rev-vdW-DF2 predicts that monoclinic In₂SeS [Pm] has a unit cell volume of 455.6 Å³ and a number of atoms in the cell of 16.
r²SCAN+rVV10 predicts that monoclinic NbTi₂Te₅Se [Cm] has a cell volume (18 atoms) of 490.2 Å³ and a volume per atom of 27.23 Å³.
hybrid DFT (HSE06) gives MgO a volume of the conventional unit cell of 74.16 Å³ and a number of atoms in the cell of 8.
DFT (PBE) predicts that orthorhombic ZrWO₅ [Pmn2₁] has a volume of the unit cell (Z = 2) of 205.4 Å³ and a volume per atom of 14.67 Å³.